At the HSE06 level, the V_I defect in Nb3TeI7 (space group P3m1, no. 156) (site 3d at 0.5 0.5 0.22) shows a transition level ε(0/1+) measured from the VBM of 0.94 eV and a transition level ε(0/1+) measured down from the CBM of 0.23 eV. At the r2SCAN with HSE06 band edges level, B on Si's site in Ca5Si2O8(CO3) (space group P21/c) (site 4e at 0.44 0.22 0.37) shows a transition level ε(0/1+) measured from the VBM of 0.39 eV, a transition level ε(0/1+) measured down from the CBM of 6.01 eV, a transition level ε(1-/0) measured from the VBM of 1.41 eV and a transition level ε(1-/0) measured down from the CBM of 4.99 eV. According to r2SCAN+rVV10, α-Cs2CdI4 (space group P21/m) has a shortest Cd–I bond length of 2.77 Å and a shortest Cs–I bond length of 3.79 Å. At the HSE06 level, a (100)-oriented Pr3NS3 surface (space group Pnma, no. 62) (S-terminated, with Pr beneath, from the bulk band edges) (remark: 4f levels left out) shows a VBM depth below vacuum of 5.24 eV. According to r2SCAN, SrMgGaSn2 (space group I-4m2, no. 119) has a N(EF) of 0.33 per eV per atom. According to PBEsol, a (11-20)-oriented Ca2BiS surface (space group R-3m, no. 166) (8.0 Å film) has an E_surf of 0.73 J/m². At the r2SCAN level, BaZnAs2O7 (space group P2_1/c, no. 14) shows an elastic constant C44 of 33.1 GPa, an elastic constant C55 of 37.8 GPa, an elastic constant C66 of 41.3 GPa, an elastic constant C15 of -9.9 GPa, an elastic constant C25 of -10.4 GPa and an elastic constant C35 of 5.5 GPa. According to revTPSS, Pt2CoPdNi12 (space group Fmm2, no. 42) has a total magnetic moment per atom of 0.70 Bohr magnetons per atom. According to r2SCAN, Li4Sc3AlSe8 (space group R-3m) has a conduction-band effective mass of 0.43 m₀. At the HSE06 level, B6NP4As (space group P3m1, no. 156) (at 10 GPa) shows a computed direct band gap of 1.196 eV. According to r2SCAN with spin–orbit coupling, holes in the valence band of SiSeS (space group Ima2, no. 46) has a thermoelectric power at 600 K and a carrier density of 1e+18 cm⁻³ of 724 uV/K, a thermoelectric power at 600 K and a carrier density of 1e+19 cm⁻³ of 525 uV/K, a thermoelectric power at 600 K and a carrier density of 1e+20 cm⁻³ of 328 uV/K and a thermoelectric power at 600 K and a carrier density of 1e+21 cm⁻³ of 138 uV/K. At the HSE06 level, a random substitutional alloy of La0.75Y0.25VO3 (space group P2_1/c, no. 14) shows a computed band gap of 2.61 eV. At the TASK level, wurtzite MgTe (+5.4% shear strain between [1-100] and [11-20]) shows a directional harmonic mean hole mass ⟨1/mh*⟩⁻¹ of 0.679 m₀. According to r2SCAN, Sc6HfZrO2 (space group Cm) has a bulk modulus of 91 GPa. According to r2SCAN, AcAl4 (space group P-6m2, no. 187) has a cell volume per atom of 23.5 Å3/atom. At the r2SCAN level, SmBi2O4Br (space group P4/mmm) shows a number of electrons in occupied 5d states per Sm atom of 1.1, a DOS-weighted average of E − E_VBM over occupied Sm 5d states of -2.88 eV, a number of electrons in occupied 6s states per Bi atom of 1.7, a DOS-weighted average of E − E_VBM over occupied Bi 6s states of -8.35 eV, a number of electrons in occupied 6p states per Bi atom of 1.4 and a DOS-weighted average of E − E_VBM over occupied Bi 6p states of -3.39 eV. At the r2SCAN level, the Ag_Pd defect (next to 4 Au and 8 Pd) in Pd5Au2Cu (space group I4/mmm, no. 139) (1 in 20) shows a near-Fermi-level density of states (DOS, window half-width ≈ 0.4 eV) of 0.900 states/eV per atom. According to r2SCAN, Pt3Ag5 (space group Cmmm, no. 65) has an E_f of 0.00 eV atom⁻¹. At the r2SCAN level, LaCuW2O8 (space group P-1, no. 2) (at 300 K) shows a κ_lat of 1.8 W m⁻¹ K⁻¹, a lattice thermal conductivity κl in the absence of isotopic disorder of 1.8 W m⁻¹ K⁻¹, a lattice thermal conductivity at a grain size of 100 nm of 1.4 W m⁻¹ K⁻¹, a thermal diffusivity due to phonons of 0.75 mm²/s, a volumetric heat capacity at constant volume of 2.33 MJ/(m³ K) and a heat-capacity-weighted anharmonic linewidth (% of frequency) of 4.0. At the r2SCAN+rVV10 shifted to the HSE06 gap level, C24H32FeN8O4 (space group P-1, no. 2) shows a long-wavelength refractive index of 1.70, an optical dielectric constant of 2.90, a n(589 nm) of 1.75, a birefringence Δn at long wavelengths of 0.247, a birefringence at 589 nm of 0.294 and an Abbe value of 19. According to r2SCAN+rVV10, the Ni3Si(100)/Cu2ZnGeS4(001) interface has a shortest interatomic distance across the interface of 2.13 Å and an interfacial dipole of 0.422 eV. At the r2SCAN shifted to the HSE06 gap level, Ba3NdRu2O9 (space group P63/mmc) (remark: 4f levels left out) shows a computed absorption edge offset above Eg of 0.27 eV, a direct optical absorption onset E_onset at 10 μm⁻¹ of 1.96 eV, a direct absorption coefficient at 589 nm of 9.9 per μm and a limiting efficiency of a 0.5-micrometre-thick solar cell based on the direct absorption spectrum of 21.8 %. At the r2SCAN level, beta′-MoO3 shows an E_f of -2.07 eV atom⁻¹. When MoO3 (Pnma) is measured, the formation enthalpy is -180 kcal/mol. At the r2SCAN level, CdLaYAl (space group F-43m, no. 216) shows a resistivity ρ at 300 K of 51.1 μΩ cm.